First-principles data

Within dielectric-dependent PBE0, amorphous Mg0.7Al0.3O1.15 on GaSb (remark: a learned potential made the glass; this method failed its lab check) is found to have a theoretical band gap of the dielectric of 6.147 eV. a tetragonal LaOCl (001)/tetragonal AgGaS2 (101) heterostructure was studied in r2SCAN+rVV10 with HSE06 band edges, where its valence band offset of LaOCl with respect to AgGaS2 equals -2.19 eV and its conduction band offset of LaOCl with respect to AgGaS2 equals 1.14 eV. Within DFT (r2SCAN), V2ZrSrO8 in P-3m1 is found to have a Zr quadrupolar coupling constant C_Q (absolute value) of 36.6 MHz, a highest-frequency Zr NQR line of 11.0 MHz, an electric field gradient V_zz at V of -0.27 ×10²¹ V/m², a quadrupole asymmetry parameter for vanadium of 0.00, a V quadrupolar coupling constant C_Q (absolute value) of 0.339 MHz and a highest-frequency V NQR line of 0.073 MHz. amorphous Al39Si35K26 oxide was studied in DFT (r2SCAN) (remark: a learned potential made the glass), where its static dielectric constant ε_0 equals 6.203.